First-principles data

| crystal | symmetry | system | experiment | method | remark | result |
|---|---|---|---|---|---|---|
| BaCrHO2 | #123 | - | - | DFT-r2SCAN | - | modulus of rigidity (G) 95.8 GPa; modulus of elasticity 232 GPa |
| NaBePO4 | #14 | - | - | r2SCAN+rVV10 | without LO-TO splitting | ω_max(Γ) 1196 1/cm |
| ordered Mg0.5Zn0.5O | #216 | gap: G0W0 | - | the Bethe-Salpeter equation (on r2SCAN's bands, from G0W0's gap) | - | theoretical first bright exciton energy (based on the G0W0 gap) 3.94 eV |
| delta-Ni2Al3 | #164 | - | - | DFT-PBE | - | magnetic moment per atom 0.00 μ_B/atom |
| ordered Zr0.5Ti0.5Ge | #166 | - | - | DFT-PBEsol | - | formation energy per atom -0.67 eV atom⁻¹ |
| KCrSe3 | #63 | - | - | r2SCAN+rVV10 | - | crystal density 4.45 g/cc; cohesive energy (E_coh) 3.42 eV atom⁻¹ |
| NaLaHgSe3 | #160 | - | - | r2SCAN+rVV10 | - | formation energy per atom -1.38 eV atom⁻¹ |
| ReAl2 | #194 | - | - | DFT-r2SCAN | - | theoretical band gap 0.00 eV |
| Li3Ag4In | Im-3m | - | - | DFT-r2SCAN | - | cell volume per atom 16.9 Å3/atom |
| half-Heusler ScPdSb | #216 | - | - | DFT-HSE06 | - | theoretical minimum direct energy gap 1.44 eV |
| Co3Si | #225 | j: 0.44, double counting: fixed, kelvin: 600 | Co3Si (phase not stated): band gap 0 eV (metallic, no gap) | PBEsol+DMFT at 600 K with J = 0.44 eV and a fixed double counting, paramagnetic | - | gap in the paramagnetic DMFT spectral function 0.0 eV; m*/m_DFT from DMFT 2.1; γ per formula unit (DMFT) 97.1 mJ/(mol K²); largest PM-state long-lived site magnetic moment along one axis calculated with DMFT 0.9 μ_B; maximum DMFT instantaneous local moment √⟨m_z²⟩ 1.51 μ_B |
| NaMoReO6 | #129 | - | - | DFT-PBE | - | formation energy per atom -1.86 eV atom⁻¹ |
| Ca2ReH6 | #225 | element: H | - | PBEsol, harmonic | - | one-dimensional root mean square displacement of hydrogen atoms at 298 K (PBEsol) 0.178 angstrom |
| HeMn2F6 | C2 | - | - | r2SCAN+U | - | magnetic moment per atom 0.89 μ_B/atom |
| Os2TiSi | Fm-3m | - | - | DFT-PBE | - | magnetic moment per atom 0.00 μ_B/atom |
| NaFeS2 | #166 | - | - | DFT-r2SCAN | - | crystal density 3.24 g/cc; formation energy with respect to competing phases 78 meV atom⁻¹; cohesive energy (E_coh) 3.74 eV atom⁻¹ |